Formula	Space group	System	Theory	Remark	Result	experimental value
Mg3MnTe4	#115	-	r2SCAN+rVV10 shifted to the HSE06 gap	-	photon energy hν at the 1 per micron onset of direct absorption 3.41 eV; theoretical absorption onset relative to the band gap 0.07 eV; photon energy hν at the 10 per micron onset of direct absorption 3.70 eV; direct optical absorption coefficient α at λ = 589 nm 0.00 per μm; theoretical maximum power conversion efficiency of a 0.5 μm thick solar cell from direct absorption 1.6 %	-
Cs2CoTeO6	C2/m	-	HSE06	-	theoretical minimum direct energy gap 3.12 eV; bandgap calculated with spin–orbit coupling (SOC) 2.88 eV	-
KCrSe2	#166	evaluated at temperature T = 600 K	r²SCAN	-	phonon thermal conductivity in the a direction inside one 100 nm grain 3.2 W/mK; phonon thermal conductivity in the b direction inside one 100 nm grain 3.2 W/mK; single-grain lattice thermal conductivity κ_l (c axis, 100 nm grain) 1.7 W/mK	-
Sr2Fe2O5	#55	-	r²SCAN	-	ΔH_f -2.40 eV/atom	Sr2Fe2O5 (Ima2): formation enthalpy = -509.6 kcal/mol (298 K)
Ba3Mg2Au4Zn2	#164	-	r²SCAN	-	EFG tensor eigenvalue V_zz for Zn 8.42 ×10²¹ V/m²; Zn quadrupolar asymmetry parameter η_Q 0.00; absolute value of eQV_zz/h at the zinc nucleus 24.8 MHz; highest ν_NQR(Zn) 7.45 MHz	-
Nb3SiN	Cmcm	-	r²SCAN	-	ΔH_f -0.93 eV/atom	-
zinc-blende GaN	-	-	RPBE	-	ΔH_f -0.29 eV/atom	GaN (P63mc): formation enthalpy = -37.7 kcal/mol, or -0.817 eV/atom (N2 equilibrium pressure)
hexagonal AlB2(0001) grown on tetragonal Zr3GeO8(001)	-	-	r2SCAN+rVV10	this method failed a lab check: work of separation	W_sep 1.28 J/m^2	-